[r²SCAN] SrZn(OH)4·H2O (space group P-1): elastic tensor component C45 = -0.6 GPa, elastic tensor component C46 = 0.0 GPa, elastic tensor component C56 = -0.1 GPa